{"formula": "Pd₂CoMn₃", "sg": "P3̄m1", "xc": "DFT-r2SCAN", "unit cell volume (Z = 1) [Å³]": 84.24, "volume per atom [Å³]": 14.04}
{"formula": "Bi2SeTe2", "sg": "C2/m", "xc": "optB88-vdW", "unit cell volume (Z = 2) [Å³]": 346.9, "volume per atom [Å³]": 34.69}
{"formula": "Al₃As₂P", "sg": "I4̄m2", "xc": "DFT-PBEsol", "unit cell volume (12 atoms) [Å³]": 264.8, "volume per atom [Å³]": 22.06}
{"formula": "Ge3Sn", "sg": "P3m1", "xc": "DFT-r2SCAN", "unit cell volume (4 atoms) [Å³]": 103.3}
{"formula": "ZnAu", "sg": "Pnma", "xc": "MACE-MPA-0 (machine-learned potential)", "unit cell volume [Å³]": 140.0, "number of atoms in the cell": 8}
{"formula": "Au₂Mn", "sg": "Immm", "xc": "OFR2", "unit cell volume [Å³]": 97.08, "number of formula units Z": 2}
{"formula": "In4PbSi", "sg": "R3m", "xc": "vdW-DF-cx", "unit cell volume (hexagonal axes) [Å³]": 493.3, "number of formula units Z": 3, "volume per atom [Å³]": 27.41}
{"formula": "ZnCuThBaSi₂", "sg": "P2₁/m", "xc": "DFT-r2SCAN", "unit cell volume [Å³]": 278.5, "number of atoms in the cell": 12}
{"formula": "V₂NaK₃Cl₉", "sg": "C2/m", "xc": "r²SCAN+U+rVV10", "unit cell volume [Å³]": 741.0, "number of formula units Z": 2}
{"formula": "Y₄CaSrO₈", "sg": "F4̄3m", "xc": "DFT (LDA)", "unit cell volume [Å³]": 869.3, "number of atoms in the cell": 56}
{"formula": "SnNi₂₄Mg₁₁O₃₆", "sg": "Cmmm", "xc": "r²SCAN+U", "unit cell volume [Å³]": 1351, "number of atoms in the cell": 144}
{"formula": "Ga₄ZnLiCo₆", "sg": "I4/mmm", "xc": "SevenNet-l3i5 (machine-learned potential)", "unit cell volume (Z = 2) [Å³]": 283.6}